Simulation summary

r2SCAN gives BaSrPd<sub>4</sub>Si<sub>2</sub> (P-6m2) a distance to the convex hull of 66 meV/atom, a cohesive energy (E<sub>coh</sub>) of 4.42 eV per atom, a Fermi-level density of states of 0.49 per eV per atom, a bare electronic specific heat coefficient γ of 9.28 mJ/(mol K²) and a mass density of 6.71 g/cc.
PBEsol+DMFT predicts that Ta2Ir3Co3 (Pm) has a Sommerfeld coefficient γ of 15.352 mJ/(mol K²).
r2SCAN predicts that YScV<sub>2</sub>O<sub>8</sub> (I-4m2) has a C<sub>V</sub> at 50 K of 30 J/(mol K), a C<sub>V</sub> at 100 K of 96 J/(mol K), a C<sub>V</sub> at 200 K of 179 J/(mol K), a C<sub>V</sub> at 298 K of 221 J/(mol K), a C<sub>V</sub> at 600 K of 271 J/(mol K) and a C<sub>V</sub> at 1000 K of 288 J/(mol K).
r2SCAN predicts that CaHfV2O8 (I-4m2) has a C<sub>V</sub> at 50 K of 30 J/(mol K), a C<sub>V</sub> at 100 K of 94 J/(mol K), a C<sub>V</sub> at 200 K of 176 J/(mol K), a C<sub>V</sub> at 298 K of 220 J/(mol K), a C<sub>V</sub> at 600 K of 271 J/(mol K) and a C<sub>V</sub> at 1000 K of 288 J/(mol K).
r2SCAN gives AgGaCr4S8 (F-43m) a C<sub>V</sub> at 50 K of 53 J/(mol K), a C<sub>V</sub> at 100 K of 151 J/(mol K), a C<sub>V</sub> at 200 K of 267 J/(mol K), a C<sub>V</sub> at 298 K of 308 J/(mol K), a C<sub>V</sub> at 600 K of 337 J/(mol K) and a C<sub>V</sub> at 1000 K of 344 J/(mol K).
PBEsol+DMFT gives WMoPt<sub>2</sub> (Cmmm) a Sommerfeld coefficient γ of 8.452 mJ/(mol K²).
r²SCAN+U predicts that Cs<sub>3</sub>Co<sub>2</sub>F<sub>9</sub> (C2/c) has a 50 K vibrational entropy of 73 J/(mol K), a 100 K vibrational entropy of 175 J/(mol K), a 200 K vibrational entropy of 339 J/(mol K), a 298 K vibrational entropy of 455 J/(mol K), a 600 K vibrational entropy of 683 J/(mol K) and a 1000 K vibrational entropy of 858 J/(mol K).
r²SCAN+rVV10 predicts that a-C<sub>0.91</sub>H<sub>0.09</sub> (2.276 g/cc) (remark: a learned potential made the glass) has a vibrational entropy S<sub>vib</sub> at 300 K of 0.646 k_B per atom and a zero-point energy of 177 meV/atom.
r2SCAN predicts that BaCu<sub>2</sub>O<sub>3</sub> (Cmmm) has a C<sub>V</sub> at 50 K of 27.6 J/(mol K), a C<sub>V</sub> at 100 K of 66.6 J/(mol K), a C<sub>V</sub> at 200 K of 108.0 J/(mol K), a C<sub>V</sub> at 298 K of 126.0 J/(mol K), a C<sub>V</sub> at 600 K of 142.8 J/(mol K) and a C<sub>V</sub> at 1000 K of 147.0 J/(mol K).
PBEsol+DMFT predicts that Pd<sub>4</sub>Ni (Fmmm) has a Sommerfeld coefficient γ of 43.630 mJ/(mol K²).
PBEsol+DMFT predicts that Sc<sub>3</sub>RhGa<sub>3</sub>Si<sub>2</sub> (P-62m) has a Sommerfeld coefficient γ of 6.570 mJ/(mol K²).
r2SCAN gives Y<sub>2</sub>Ni<sub>4</sub>Ge<sub>3</sub>P (P4mm) a distance to the convex hull of 4 meV/atom, a cohesive energy (E<sub>coh</sub>) of 5.00 eV per atom, a Fermi-level density of states of 0.53 per eV per atom, a bare electronic specific heat coefficient γ of 12.5 mJ/(mol K²) and a mass density of 7.14 g/cc.
r2SCAN gives Ca<sub>3</sub>RhCu<sub>3</sub> (C2/m) a distance to the convex hull of 72 meV/atom, a cohesive energy (E<sub>coh</sub>) of 3.50 eV per atom, a Fermi-level density of states of 0.39 per eV per atom, a bare electronic specific heat coefficient γ of 6.51 mJ/(mol K²) and a mass density of 4.62 g/cc.
r2SCAN gives MoO<sub>3</sub> (molybdic oxide) (R3c) a 50 K vibrational entropy of 4.8 J/(mol K), a 100 K vibrational entropy of 18.0 J/(mol K), a 200 K vibrational entropy of 48.4 J/(mol K), a 298 K vibrational entropy of 74.4 J/(mol K), a 600 K vibrational entropy of 131.6 J/(mol K) and a 1000 K vibrational entropy of 179.2 J/(mol K). Experimentally, MoO3 (Pnma) has a standard entropy of 18.7 cal/(mol K) (298 K).
PBEsol+DMFT gives YTi2N3 (I4/mmm) (on the lattice of YZr2N3) a Sommerfeld coefficient γ of 8.016 mJ/(mol K²).
r2SCAN predicts that Lu<sub>4</sub>AsS<sub>3</sub> (I4/mmm) has a distance to the convex hull of 1 meV/atom, a cohesive energy (E<sub>coh</sub>) of 5.63 eV per atom, a Fermi-level density of states of 0.36 per eV per atom, a bare electronic specific heat coefficient γ of 6.72 mJ/(mol K²) and a mass density of 8.95 g/cc.
r2SCAN gives Ba<sub>5</sub>Ru<sub>2</sub>O<sub>9</sub>(O<sub>2</sub>) (C2/c) a 50 K vibrational entropy of 58 J/(mol K), a 100 K vibrational entropy of 166 J/(mol K), a 200 K vibrational entropy of 349 J/(mol K), a 298 K vibrational entropy of 488 J/(mol K), a 600 K vibrational entropy of 769 J/(mol K) and a 1000 K vibrational entropy of 990 J/(mol K).
r2SCAN predicts that Pt<sub>8</sub>ZnAl<sub>2</sub> (C2/m) has a distance to the convex hull of 80 meV/atom, a cohesive energy (E<sub>coh</sub>) of 5.50 eV per atom, a Fermi-level density of states of 0.62 per eV per atom, a bare electronic specific heat coefficient γ of 16.2 mJ/(mol K²), a mass density of 17.08 g/cc and a ΔH<sub>f</sub> (incl. SOC) of -0.551 eV per atom.
r2SCAN gives PdGa<sub>2</sub> (Fm-3m) a distance to the convex hull of 20 meV/atom, a cohesive energy (E<sub>coh</sub>) of 3.70 eV per atom, a Fermi-level density of states of 0.35 per eV per atom, a bare electronic specific heat coefficient γ of 2.49 mJ/(mol K²) and a mass density of 7.87 g/cc.
r2SCAN gives Nb5AlP2 (I4/mcm) a distance to the convex hull of 17 meV/atom, a cohesive energy (E<sub>coh</sub>) of 6.10 eV per atom, a Fermi-level density of states of 0.47 per eV per atom, a bare electronic specific heat coefficient γ of 8.96 mJ/(mol K²) and a mass density of 7.14 g/cc.
r2SCAN gives Y<sub>6</sub>In<sub>2</sub>BO (Fm-3m) a distance to the convex hull of 0.0 meV/atom, a cohesive energy (E<sub>coh</sub>) of 4.93 eV per atom, a Fermi-level density of states of 0.34 per eV per atom, a bare electronic specific heat coefficient γ of 8.1 mJ/(mol K²) and a mass density of 5.53 g/cc.
r2SCAN predicts that Zr<sub>3</sub>Cu<sub>4</sub>Ga<sub>2</sub> (C2/m) has a distance to the convex hull of 59 meV/atom, a cohesive energy (E<sub>coh</sub>) of 4.62 eV per atom, a Fermi-level density of states of 0.60 per eV per atom, a bare electronic specific heat coefficient γ of 12.60 mJ/(mol K²) and a mass density of 7.62 g/cc.
r2SCAN predicts that Y<sub>12</sub>Cu<sub>6</sub>Sn (Im-3) has a distance to the convex hull of 13 meV/atom, a cohesive energy (E<sub>coh</sub>) of 4.27 eV per atom, a Fermi-level density of states of 0.75 per eV per atom, a bare electronic specific heat coefficient γ of 33.4 mJ/(mol K²), a mass density of 5.38 g/cc and a ΔH<sub>f</sub> (incl. SOC) of -0.262 eV per atom.
r2SCAN predicts that Ba<sub>2</sub>AgP (R-3m) has a min. optical phonon freq. at Γ (imag. as negative) of 55.56 cm-1, a coefficient of linear expansion at 300 K averaged over the three principal axes of 15.55 10⁻⁶/K, a Grüneisen parameter at 300 K of 1.024, a heat capacity at constant pressure (300 K) of 98.80 J/(mol K) and a S at 298.15 K of 195.60 J/(mol K).
r2SCAN gives TiNi15Zn4 (P4/mmm) a distance to the convex hull of 13 meV/atom, a cohesive energy (E<sub>coh</sub>) of 4.20 eV per atom, a Fermi-level density of states of 0.61 per eV per atom, a bare electronic specific heat coefficient γ of 29.0 mJ/(mol K²) and a mass density of 8.91 g/cc.
r2SCAN gives Li<sub>3</sub>Tl<sub>2</sub> (R-3m) a distance to the convex hull of 0.0 meV/atom, a cohesive energy (E<sub>coh</sub>) of 2.05 eV per atom, a Fermi-level density of states of 0.22 per eV per atom, a bare electronic specific heat coefficient γ of 2.65 mJ/(mol K²), a mass density of 7.26 g/cc and a ΔH<sub>f</sub> (incl. SOC) of -0.306 eV per atom.
r2SCAN gives TaNi<sub>2</sub>P (Pnma) a distance to the convex hull of 11 meV/atom, a cohesive energy (E<sub>coh</sub>) of 5.81 eV per atom, a Fermi-level density of states of 0.19 per eV per atom, a bare electronic specific heat coefficient γ of 1.76 mJ/(mol K²), a mass density of 11.21 g/cc and a ΔH<sub>f</sub> (incl. SOC) of -0.640 eV per atom.
r²SCAN+rVV10 gives In<sub>3</sub>S<sub>4</sub> (P-43m) a distance to the convex hull of 157 meV/atom, a cohesive energy (E<sub>coh</sub>) of 3.49 eV per atom, a Fermi-level density of states of 0.33 per eV per atom, a bare electronic specific heat coefficient γ of 5.46 mJ/(mol K²) and a mass density of 4.14 g/cc.
r²SCAN, quasi-harmonic to first order, at constant pressure, with the electrons' part, if any gives weberite-type Y<sub>3</sub>TaO<sub>7</sub> (C222<sub>1</sub>) a C<sub>p</sub>(300 K) from r2SCAN of 218 J/(mol K).
r2SCAN predicts that ScMg<sub>3</sub>Au<sub>2</sub> (Pmc2<sub>1</sub>) has a distance to the convex hull of 8 meV/atom, a cohesive energy (E<sub>coh</sub>) of 3.25 eV per atom, a Fermi-level density of states of 0.51 per eV per atom, a bare electronic specific heat coefficient γ of 7.26 mJ/(mol K²), a mass density of 7.16 g/cc and a ΔH<sub>f</sub> (incl. SOC) of -0.605 eV per atom.
PBEsol+DMFT gives HfNb<sub>2</sub>Sn (P2<sub>1</sub>/m) a Sommerfeld coefficient γ of 9.816 mJ/(mol K²).
PBEsol+DMFT gives NiTeSe<sub>4</sub> (P-1) a Sommerfeld coefficient γ of 11.202 mJ/(mol K²).